Calculated properties

Compound; Space group; Method; Result
V6C2N; P-31m; DFT (r2SCAN); "E_above_hull 0.0 meV/atom; atomization energy per atom 6.09 eV atom⁻¹; total density of states (TDOS) at EF 0.46 per eV per atom; bare Sommerfeld coefficient 9.81 mJ/(mol K²); ρ 5.98 g/cm³"
NiPtLi12; #10; PBEsol+DMFT; electronic specific heat coefficient 13.90 mJ/(mol K²)
Mg2Cd2SeTe3; Fmm2; DFT (r2SCAN); "lowest optical phonon frequency at Γ (imaginary shown as negative) 46.16 cm⁻¹; average linear thermal expansion coefficient at room temperature 5.260 ppm/K; Grüneisen parameter at room temperature 0.543; constant-pressure heat capacity (Cp) at room temperature 191.04 J/(mol K); absolute entropy at 298.15 K 331.52 J/(mol K)"
Sr2Ca2Dy2NiAl2O11; #12; r2SCAN, harmonic; "r2SCAN ratio of the top to the bottom of the first phonon gap (1 if gapless) 1.02; zero-point energy (r2SCAN) 63.5 meV/atom; harmonic vibrational entropy at 298 K from r2SCAN 404 J/(mol K)"
La3CdFe4O12; #6; r2SCAN+U; "E_above_hull 23 meV/atom; total density of states (TDOS) at EF 0.12 per eV per atom; bare Sommerfeld coefficient 5.8 mJ/(mol K²); ρ 6.63 g/cm³"
Ca8Mg2Al; #44; DFT (r2SCAN); "E_above_hull 50 meV/atom; atomization energy per atom 2.20 eV atom⁻¹; total density of states (TDOS) at EF 0.86 per eV per atom; bare Sommerfeld coefficient 22.2 mJ/(mol K²); ρ 1.68 g/cm³"
YRhPtZn; #216; DFT (r2SCAN); "E_above_hull 119 meV/atom; atomization energy per atom 4.95 eV atom⁻¹; total density of states (TDOS) at EF 0.54 per eV per atom; bare Sommerfeld coefficient 5.04 mJ/(mol K²); ρ 11.03 g/cm³; formation energy E_f calculated with spin–orbit coupling (SOC) -0.756 eV atom⁻¹"
La2CoCuAu; #63; DFT (r2SCAN); "E_above_hull 83 meV/atom; atomization energy per atom 4.33 eV atom⁻¹; total density of states (TDOS) at EF 0.81 per eV per atom; bare Sommerfeld coefficient 9.60 mJ/(mol K²); ρ 8.20 g/cm³; formation energy E_f calculated with spin–orbit coupling (SOC) -0.360 eV atom⁻¹"
Hf2(CN2)N2; #164; a learned potential, harmonic, at constant volume, without any electrons' part, on a structure that the potential relaxed and DFT didn't; harmonic heat capacity at 298 K by a learned potential 118.3 J/(mol K)
GdNi2B2; #15; r2SCAN+DMFT at 600 K with a fixed double counting; "proportion of states on the magnetic ions at the poorer edge of the DMFT band gap, defined as 0 if the gap is absent or set by a broad band 0.00 %; electronic heat capacity coefficient by DMFT 5.45 mJ/(mol K²)"
FeAlGe; #70; r2SCAN+DMFT at 600 K with a fixed double counting; "proportion of states on the magnetic ions at the poorer edge of the DMFT band gap, defined as 0 if the gap is absent or set by a broad band 0.00 %; electronic heat capacity coefficient by DMFT 23.4 mJ/(mol K²)"
strontium cobalt vanadate (SrCo2V2O8); #110; r2SCAN+U; "constant-volume heat capacity (Cv, 50 K) 42 J/(mol K); constant-volume heat capacity (Cv, 100 K) 112 J/(mol K); constant-volume heat capacity (Cv, 200 K) 200 J/(mol K); constant-volume heat capacity (Cv, 298 K) 246 J/(mol K); constant-volume heat capacity (Cv, 600 K) 298 J/(mol K); constant-volume heat capacity (Cv, 1000 K) 313 J/(mol K)"